{"compound": "monoclinic RhAs₄", "space_group": "C2/m, no. 12", "method": "r²SCAN+rVV10", "volume of the conventional unit cell (Z = 32) [Å³]": 3286}
{"compound": "GeZrO3", "space_group": "R3m", "method": "HSE06", "remark": "doubtful: two programs disagree under PBEsol", "volume of the conventional unit cell (hexagonal axes) [Å³]": 214.6, "number of formula units Z": 3, "volume per atom [Å³]": 14.31}
{"compound": "tetragonal PbO", "space_group": "P4/nmm, no. 129", "method": "B3LYP", "remark": "it relaxed far from the starting structure", "volume of the conventional unit cell (Z = 2) [Å³]": 110.2}
{"compound": "hexagonal AuNiSr₂P₂", "space_group": "P6̄m2, no. 187", "method": "PET-OMat-S (machine-learned potential)", "volume of the conventional unit cell (6 atoms) [Å³]": 132.2}
{"compound": "tetragonal InB₃As₄", "space_group": "P4̄m2, no. 115", "method": "r²SCAN", "volume of the conventional unit cell [Å³]": 134.2, "number of formula units Z": 1}
{"compound": "tetragonal CrWV₂Ta₂", "space_group": "P4mm, no. 99", "method": "PET-OMat-S (machine-learned potential)", "volume of the conventional unit cell [Å³]": 91.21, "number of formula units Z": 1}
{"compound": "tetragonal GaPt₂Ti₃", "space_group": "P4/mmm, no. 123", "method": "LDA", "volume of the conventional unit cell [Å³]": 88.03, "number of atoms in the cell": 6, "volume per atom [Å³]": 14.67}
{"compound": "Sn", "space_group": "Fm-3m", "method": "LDA", "volume of the conventional unit cell (4 atoms) [Å³]": 104.2}
{"compound": "tetragonal CrNb₄N₅", "space_group": "I4/m, no. 87", "method": "MACE-MPA-0 (machine-learned potential)", "volume of the conventional unit cell [Å³]": 213.3, "number of formula units Z": 2}
{"compound": "cubic BiPu₄N₃", "space_group": "Pm3̄m, no. 221", "method": "PBEsol", "volume of the conventional unit cell (8 atoms) [Å³]": 157.3, "volume per atom [Å³]": 19.66}
{"compound": "tetragonal perovskite PbBaO₃", "method": "r²SCAN", "volume of the conventional unit cell (Z = 4) [Å³]": 315.2}
{"compound": "rhombohedral Y₄Sr₃O₉", "space_group": "R3, no. 146", "method": "r²SCAN", "volume of the conventional unit cell (hexagonal axes) [Å³]": 774.0, "number of formula units Z": 3, "volume per atom [Å³]": 16.12}